r2SCAN+rVV10 gives the (0001) surface of Bi2Sn2Te2Se3 (space group P-3m1) a surface energy γ of 0.15 J m⁻².